Calculated properties

With r2SCAN meta-GGA, we obtain for TaNiRh (P63/mmc) a wavelength (dip in reflectance) of 610 nm and a reflectance (dip in reflectance) of 45 %.

Calculations on LiAg3Cl6 (Cmmm) with r2SCAN meta-GGA yield a wavelength (dip in reflectance) of 740 nm and a reflectance (dip in reflectance) of 15 %.